DFT results

Mn5CrO8 (space group C2/m, No. 12); r²SCAN+U; EFG tensor eigenvalue Vzz for Cr 3.35 ×10²¹ V/m²; asymmetry parameter of the electric field gradient at Cr 0.55; absolute value of eQV_zz/h at the chromium nucleus 12.1 MHz; max. NQR freq. (Cr) 6.37 MHz
NaSrTiF6 (space group P212121, No. 19); r²SCAN+U; EFG tensor eigenvalue Vzz for Na 0.58 ×10²¹ V/m²; asymmetry parameter of the electric field gradient at Na 0.64; absolute value of eQV_zz/h at the sodium nucleus 1.47 MHz; max. NQR freq. (Na) 0.781 MHz; EFG tensor eigenvalue Vzz for Sr -1.88 ×10²¹ V/m²; asymmetry parameter of the electric field gradient at Sr 0.64
V4Mo2Al3C3 (space group C2/c, No. 15); r2SCAN meta-GGA; EFG tensor eigenvalue Vzz for Mo 3.32 ×10²¹ V/m²; asymmetry parameter of the electric field gradient at Mo 0.18; absolute value of eQV_zz/h at the molybdenum nucleus 1.77 MHz; max. NQR freq. (Mo) 0.527 MHz
SrZnF4 (space group P21/c); r2SCAN meta-GGA; EFG tensor eigenvalue Vzz for Sr 5.84 ×10²¹ V/m²; asymmetry parameter of the electric field gradient at Sr 0.26; absolute value of eQV_zz/h at the strontium nucleus 43.1 MHz; max. NQR freq. (Sr) 7.14 MHz; EFG tensor eigenvalue Vzz for Zn 1.06 ×10²¹ V/m²; asymmetry parameter of the electric field gradient at Zn 0.96
ZnNiOS (space group P63mc, No. 186); r2SCAN meta-GGA; EFG tensor eigenvalue Vzz for Zn -9.41 ×10²¹ V/m²; asymmetry parameter of the electric field gradient at Zn 0.06; absolute value of eQV_zz/h at the zinc nucleus 27.7 MHz; max. NQR freq. (Zn) 8.32 MHz; EFG tensor eigenvalue Vzz for Ni -0.31 ×10²¹ V/m²; asymmetry parameter of the electric field gradient at Ni 0.76
TlMnPuSe3 (space group Cmcm); r²SCAN+rVV10; EFG tensor eigenvalue Vzz for Tl 3.98 ×10²¹ V/m²; asymmetry parameter of the electric field gradient at Tl 0.71; EFG tensor eigenvalue Vzz for Mn -3.27 ×10²¹ V/m²; asymmetry parameter of the electric field gradient at Mn 0.45; absolute value of eQV_zz/h at the manganese nucleus 26.1 MHz; max. NQR freq. (Mn) 7.55 MHz
ordered In0.75Ga0.25 (space group Imm2, No. 44); r2SCAN meta-GGA; EFG tensor eigenvalue Vzz for Ga -0.86 ×10²¹ V/m²; asymmetry parameter of the electric field gradient at Ga 0.45; absolute value of eQV_zz/h at the gallium nucleus 3.57 MHz; max. NQR freq. (Ga) 1.84 MHz
CsPd2Hg (space group R-3m, No. 166); r2SCAN meta-GGA; EFG tensor eigenvalue Vzz for Cs -12.1 ×10²¹ V/m²; asymmetry parameter of the electric field gradient at Cs 0.00; absolute value of eQV_zz/h at the cesium nucleus 1.00 MHz; max. NQR freq. (Cs) 0.215 MHz; asymmetry parameter of the electric field gradient at Pd 0.00
CsAsF6 (cesium hexafluoroarsenate) (space group R-3, No. 148); r2SCAN meta-GGA; EFG tensor eigenvalue Vzz for Cs 1.67 ×10²¹ V/m²; asymmetry parameter of the electric field gradient at Cs 0.00; absolute value of eQV_zz/h at the cesium nucleus 0.138 MHz; max. NQR freq. (Cs) 0.030 MHz; EFG tensor eigenvalue Vzz for As -0.28 ×10²¹ V/m²; asymmetry parameter of the electric field gradient at As 0.00
ScNi2Zn (space group I4/mmm, No. 139); r2SCAN meta-GGA; EFG tensor eigenvalue Vzz for Sc -0.01 ×10²¹ V/m²; EFG tensor eigenvalue Vzz for Ni -0.06 ×10²¹ V/m²; asymmetry parameter of the electric field gradient at Ni 0.00; absolute value of eQV_zz/h at the nickel nucleus 0.216 MHz; max. NQR freq. (Ni) 0.108 MHz; EFG tensor eigenvalue Vzz for Zn -0.14 ×10²¹ V/m²
TiV2S4 (space group C2/m); r2SCAN meta-GGA; EFG tensor eigenvalue Vzz for Ti -4.35 ×10²¹ V/m²; asymmetry parameter of the electric field gradient at Ti 0.84; absolute value of eQV_zz/h at the titanium nucleus 26.0 MHz; max. NQR freq. (Ti) 5.15 MHz; EFG tensor eigenvalue Vzz for V 1.13 ×10²¹ V/m²; asymmetry parameter of the electric field gradient at V 0.88
La2GeS5 (space group P21/c, No. 14); r²SCAN+rVV10; EFG tensor eigenvalue Vzz for Ge 6.15 ×10²¹ V/m²; asymmetry parameter of the electric field gradient at Ge 0.70; absolute value of eQV_zz/h at the germanium nucleus 29.2 MHz; max. NQR freq. (Ge) 4.66 MHz
Ba5In2Al3Sn (space group P-6m2, No. 187); r2SCAN meta-GGA; EFG tensor eigenvalue Vzz for In -1.48 ×10²¹ V/m²; asymmetry parameter of the electric field gradient at In 0.00; absolute value of eQV_zz/h at the indium nucleus 27.6 MHz; max. NQR freq. (In) 4.61 MHz; EFG tensor eigenvalue Vzz for Al 0.72 ×10²¹ V/m²; asymmetry parameter of the electric field gradient at Al 0.99
Ti2Au8Al (space group Immm, No. 71); r2SCAN meta-GGA; EFG tensor eigenvalue Vzz for Ti -2.43 ×10²¹ V/m²; asymmetry parameter of the electric field gradient at Ti 0.50; absolute value of eQV_zz/h at the titanium nucleus 14.5 MHz; max. NQR freq. (Ti) 3.03 MHz; EFG tensor eigenvalue Vzz for Al 3.35 ×10²¹ V/m²; asymmetry parameter of the electric field gradient at Al 0.24
Sc4Ni2AlGe4 (space group C2/m, No. 12); r2SCAN meta-GGA; EFG tensor eigenvalue Vzz for Ni -0.95 ×10²¹ V/m²; asymmetry parameter of the electric field gradient at Ni 0.45; absolute value of eQV_zz/h at the nickel nucleus 3.74 MHz; max. NQR freq. (Ni) 1.93 MHz; EFG tensor eigenvalue Vzz for Al -0.68 ×10²¹ V/m²; asymmetry parameter of the electric field gradient at Al 0.72
Ti5Pd4Cu (space group Pmmm, No. 47); r2SCAN meta-GGA; EFG tensor eigenvalue Vzz for Cu -2.77 ×10²¹ V/m²; asymmetry parameter of the electric field gradient at Cu 0.35; absolute value of eQV_zz/h at the copper nucleus 14.7 MHz; max. NQR freq. (Cu) 7.51 MHz